NaGaSiO₄ (P6₃) / r2SCAN / energy offset between the first and second valence bands 0.00 eV
Sb₂Te₂S (R3̄m) / r2SCAN+rVV10 / energy offset between the first and second valence bands 1.26 eV
Bi(SO₄)F (Pnma) / r2SCAN / energy offset between the first and second valence bands 0.00 eV
Ba₅Ga₂Se₈ (Cmce) / r2SCAN+rVV10 / energy offset between the first and second valence bands 0.00 eV